DFT results

Calculations on Sr2CrAmO6 (space group P2_1/c, no. 14) with r2SCAN+U shifted to the HSE06 gap yield a refractive index at 59° from [001] at a wavelength of 589 nm of 3.36, a refractive index at 589 nm for light polarized at 24° to a of 3.42 and a refractive index at 589 nm for light polarized along b of 3.46.
With r2SCAN+U, we obtain for SrNi2(PO4)2 (space group P-1, no. 2) (T/K = 300) a phonon frequency below which 50% of the heat is carried of 57 cm-1 and a phonon frequency below which 90% of the heat is carried of 157 cm-1.
With r2SCAN meta-GGA, we obtain for Y5Ag2In (space group I4/mcm, no. 140) an interstitial electron count per f.u. of 0.37.
Calculations on Ta5FeRu4 (space group P4/mmm, no. 123) with r2SCAN meta-GGA yield an imaginary part of the interband dielectric function at 3 eV of 25 and an imaginary part of the interband dielectric function at 5 eV of 15.
Calculations on C19H14F3OP (space group P-1, no. 2) with r2SCAN+rVV10 yield a cell volume per atom of 9.9 Å³/atom.
With r2SCAN+U+rVV10, we obtain for ZnCo(TeO3)Br2 (space group Pccn, no. 56) a magnitude of the spin contribution to the cobalt magnetic moment in the presence of SOC of 2.55 μ_B.
Calculations on Cd on Ga's site next to In on Ga's site in wurtzite GaN (space group P63mc) with HSE06 hybrid DFT (remark: shallow levels aren't counted) yield a highest charge state in which the defect is stable of 1 e and a lowest stable net charge of -1 e.
Calculations on FeRh3Ga2 (space group P4/mmm, no. 123) with r2SCAN meta-GGA yield a position of the reflectivity dip of 660 nm and a reflectance at the dip of 48 %.
With HSE06 hybrid DFT, we obtain for ErFe2Si2 (space group I4/mmm) a calculated electronic band gap of 0.00 eV.
Calculations on In2GaSn2 (space group C2/m, no. 12) with r2SCAN meta-GGA yield a nearest-neighbour bond length d(Ga–Sn) of 2.99 Å and a nearest-neighbour bond length d(In–Ga) of 3.05 Å.
With r2SCAN meta-GGA, we obtain for a (11-20)-oriented surface of BiGaTeO6 (space group P312, no. 149) (terminated by 2 O over O) a surface energy γ of 1.17 J m⁻².
Calculations on CaGeF6 (space group P312, no. 149) with HSE06 hybrid DFT yield a calculated smallest direct band-gap energy Eg,dir of 8.96 eV and a calculated band gap with SOC of 8.92 eV.
Calculations on RhNb4S8 (space group P6_3/mmc, no. 194) with r2SCAN meta-GGA yield an imaginary part of the interband dielectric function at 3 eV of 12 and an imaginary part of the interband dielectric function at 5 eV of 12.
With r2SCAN meta-GGA, we obtain for PrZr3F15 (space group R3m, no. 160) a mean Bader charge on praseodymium atoms of 2.49 e, a mean Bader charge on zirconium atoms of 2.92 e and a mean Bader charge on fluorine atoms of -0.75 e.
With r2SCAN+U, we obtain for KAg2NpBr8 (space group P-1) a nearest-neighbour bond length d(Ag–Br) of 2.62 Å, a nearest-neighbour bond length d(Np–Br) of 2.77 Å and a nearest-neighbour bond length d(K–Br) of 3.38 Å.
With r2SCAN+rVV10, we obtain for a rhombohedral NaTmS2(0001)/orthorhombic Sr2PdO3(001) stack an ideal work of separation (W_sep) of 0.72 J m⁻², a shortest film–substrate distance of 2.13 Å and an interface dipole potential step ΔV of -0.79 eV.
Calculations on BaCrAsO6 (space group P312, no. 149) with r2SCAN+U yield an ω_max of 744 cm-1, a highest Γ-point LO phonon wavenumber of 737 cm-1, a mean phonon frequency of 390 cm-1, a Debye temp. (from avg. phonon frequency) of 748 K, a max. phononic bandgap width of 38 cm-1 and a zero-point energy correction of 72.5 meV per atom.
Calculations on Sr2Zn3Ga4Ge (space group P-4m2) with r2SCAN meta-GGA yield an imaginary part of the interband dielectric function at 0.5 eV of 76, an imaginary part of the interband dielectric function at 0.75 eV of 40, an imaginary part of the interband dielectric function at 1 eV of 23, an imaginary part of the interband dielectric function at 1.25 eV of 16, an imaginary part of the interband dielectric function at 1.5 eV of 21 and an imaginary part of the interband dielectric function at 2 eV of 20.
With r2SCAN+rVV10, we obtain for CsKNaAs (space group P-3m1, no. 164) a cell volume per atom of 35.5 Å³/atom.
With r2SCAN+rVV10, we obtain for a neutral V_Pd center (site 3 of 5) in NbFePd14 (space group P4/mmm, no. 123) (relative to the pure elements, supercell of 32 atoms) an E_form of 1.82 eV.
With r2SCAN meta-GGA, we obtain for a neutral V_In center in A15 Nb3In (μ_In at the In-rich limit) (remark: Another defect let the crystal relax to a form that is 4 meV per atom lower, so the crystal may be unstable, though in a metal so small a gain may come from the sampling of k-points) an unrelaxed formation energy E_f of 3.76 eV.
With r2SCAN meta-GGA, we obtain for TaIr3 (space group P6_3/mmc, no. 194) a minimum optical phonon frequency ω_min at the Γ point (imaginary modes negative) of 109.7 cm-1.
With r2SCAN+U, we obtain for CaNi(CO3)2 (space group R-3, no. 148) an electron DOS effective mass of 7.5 m0, an effective density of states in the conduction band at 300 K of 5.2e+20 cm^-3, a separation between the lowest conduction band and the next one of the same spin of 0.20 eV, an E_CBM(opposite spin) − E_CBM of 1.29 eV, a hole effective mass of 2.5 m0 and an effective hole mass for density of states calculations of 3.7 m0.
With r2SCAN+rVV10, we obtain for C5H10N2S5 (space group P-1) a hole effective mass at 3° from the a axis of 10 m0 and a hole effective mass at 13° from the c axis of 21 m0.
With r2SCAN meta-GGA, we obtain for Sr3Au8 (space group Immm, no. 71) a density ρ of 11.64 g/cm^3, an energy above the lowest-energy combination of other phases of 27 meV per atom, an E_coh of 3.63 eV/atom and a density of states at the Fermi level of 0.31 per eV per atom.
Calculations on LiMg7GeV15O32 (space group P1) with r2SCAN+U (remark: the magnetic order is undecided) yield a magnetic moment of 0.11 μB per atom.
With r2SCAN meta-GGA, we obtain for Ba3CaPb2O6 (space group P-3m1) a distance to the convex hull of 18 meV per atom, an E_coh of 4.95 eV/atom, a density ρ of 6.81 g/cm^3 and an energy of formation including the spin-orbit interaction of -2.351 eV/atom.
With r2SCAN+rVV10, we obtain for an orthorhombic P(010)/rhombohedral RbErO2(0001) stack an ideal work of separation (W_sep) of 0.31 J m⁻², a shortest film–substrate distance of 3.58 Å and an interface dipole potential step ΔV of 2.78 eV.
Calculations on NaCl-type CaTe (pressurized to 1.5 GPa) with DFT-LDA (remark: doubtful: it includes the strain energy of another functional's geometry) yield an enthalpy relative to the NiAs-type phase of -41.01 meV per atom.
With r2SCAN+rVV10, we obtain for P63/mmc Os(0001) on C2/m TaTe2(20-1) an ideal work of separation (W_sep) of 1.69 J m⁻², a shortest film–substrate distance of 2.64 Å and a ΔΦ (Os relative to TaTe2) of 0.45 eV.
Calculations on Co5Ir4 (space group I4/mmm, no. 139) with r2SCAN meta-GGA yield a mean Bader charge on cobalt atoms of 0.36 e and a mean Bader charge on iridium atoms of -0.45 e.
With DFT (PBEsol), we obtain for Ga2O3 (space group R3m, no. 160) a minimum optical phonon frequency ω_min at the Γ point (imaginary modes negative) of 125.7 cm-1, a direction-averaged lattice contribution to the thermal conductivity at 300 K of 7.572 W m⁻¹ K⁻¹, a lattice contribution to the thermal conductivity normal to the c axis at 300 K of 7.599 W m⁻¹ K⁻¹, a κL along the c axis at 300 K of 7.519 W m⁻¹ K⁻¹ and an orientation-averaged phonon thermal conductivity at 300 K for isotopically pure material of 7.609 W m⁻¹ K⁻¹. In experiments on Ga2O3 (β, C2/m), the thermal conductivity is 0.2 W/(cm K) and the thermal conductivity is 21 W/(m K).